Formula, Space group, Functional, Result
CaBiRh2O6, R3, DFT-r2SCAN, absolute value of the spin moment μS at the Rh site (SOC included) 0.11 Bohr magnetons; total spin magnetization with SOC 0.50 μB per formula unit
Zr2Mn3Ir, "R-3m, no. 166", DFT-r2SCAN, absolute value of the spin moment μS at the Zr site (SOC included) 0.28 Bohr magnetons; absolute value of the spin moment μS at the Mn site (SOC included) 3.19 Bohr magnetons; total spin magnetization with SOC 2.47 μB per formula unit
Bi2MnF8, C2/m, r2SCAN+U, absolute value of the spin moment μS at the Mn site (SOC included) 4.35 Bohr magnetons
TiPdPtGa, "I-4m2, no. 119", DFT-r2SCAN, absolute value of the spin moment μS at the Ti site (SOC included) 0.42 Bohr magnetons; absolute value of the spin moment μS at the Pd site (SOC included) 0.20 Bohr magnetons; total spin magnetization with SOC 0.90 μB per formula unit
Cd2TcI8, "C2/m, no. 12", r2SCAN+rVV10, absolute value of the spin moment μS at the Tc site (SOC included) 2.30 Bohr magnetons
Hf3Fe2Rh, "P4/mmm, no. 123", DFT-r2SCAN, absolute value of the spin moment μS at the Fe site (SOC included) 1.38 Bohr magnetons; total spin magnetization with SOC 1.18 μB per formula unit
FrLuMnSe3, "Cmcm, no. 63", r2SCAN+rVV10, absolute value of the spin moment μS at the Mn site (SOC included) 4.11 Bohr magnetons
Ni2RhTe2, "P21/m, no. 11", DFT-r2SCAN, absolute value of the spin moment μS at the Rh site (SOC included) 0.19 Bohr magnetons
MnCoSb2, "Pmma, no. 51", DFT-r2SCAN, absolute value of the spin moment μS at the Mn site (SOC included) 3.65 Bohr magnetons; absolute value of the spin moment μS at the Co site (SOC included) 1.03 Bohr magnetons
TiAgAuIn, "I-4m2, no. 119", DFT-r2SCAN, absolute value of the spin moment μS at the Ti site (SOC included) 0.76 Bohr magnetons
Fr3MnCl5, I4/mcm, r2SCAN+U+rVV10, absolute value of the spin moment μS at the Mn site (SOC included) 4.30 Bohr magnetons; total spin magnetization with SOC 5.00 μB per formula unit
Sc5Pt2Te2, "Cmce, no. 64", DFT-r2SCAN, absolute value of the spin moment μS at the Sc site (SOC included) 0.13 Bohr magnetons
K2La2USe6, "C2/m, no. 12", r2SCAN+rVV10, absolute value of the spin moment μS at the U site (SOC included) 1.86 Bohr magnetons
K3Ag2HgF9, "C2/m, no. 12", DFT-r2SCAN, absolute value of the spin moment μS at the Ag site (SOC included) 0.37 Bohr magnetons